formula	space group	functional	vibrational entropy S_vib at T = 50 K [J/(mol K)]	vibrational entropy S_vib at T = 100 K [J/(mol K)]	vibrational entropy S_vib at T = 200 K [J/(mol K)]	vibrational entropy S_vib at T = 298 K [J/(mol K)]	vibrational entropy S_vib at T = 600 K [J/(mol K)]	vibrational entropy S_vib at T = 1000 K [J/(mol K)]	observed
B2CaGeO6	R-3	r2SCAN	4	24	78	131	259	372	-
AgAl3As2Te2	P-4m2	r2SCAN+rVV10	46.4	108.8	207.2	276.8	409.6	509.6	-
Bi2SSe2	R3m	r2SCAN+rVV10	38.5	93.0	168.0	215.5	301.0	364.5	-
O6PtSbZn	P-31c	r2SCAN	11.7	43.2	110.7	171.0	303.3	412.2	-
ZnBeS2	Pna21	r2SCAN	5.6	22.0	58.0	87.6	150.0	199.2	-
AsO6SbSr	P312	r2SCAN	11.7	40.5	103.5	161.1	291.6	399.6	-
Ba2AlSbO6	Fm-3m	r2SCAN	10	45	128	200	354	476	-
AlZr3	Pm-3m	r2SCAN	10.0	40.4	93.2	129.6	197.2	247.6	-
Ba3N4O9Si6	P3	r2SCAN	33	106	251	376	671	926	-
AlAsO6Zn2	C2/c	r2SCAN	7	34	99	161	304	424	-
O12S3Sn2	R-3	r2SCAN+rVV10	32	99	219	316	541	736	-
O5Ta2	C2/m	r2SCAN+rVV10	10.5	37.1	95.2	142.8	246.4	331.1	O5Ta2 (β): standard entropy = 143.1 J/(mol K) (298 K)
CdMg2Se2Te	Cmc21	r2SCAN+rVV10	37.8	90.6	171.0	225.6	326.4	402.0	-
Ga2SeSi	I-42d	r2SCAN	14.4	43.6	92.4	127.2	193.6	243.6	-
AlPt2	Pnma	r2SCAN	14.1	40.2	80.1	107.1	157.5	195.3	-
LiAsF6·H2O	Imma	r2SCAN	23	64	145	213	364	487	-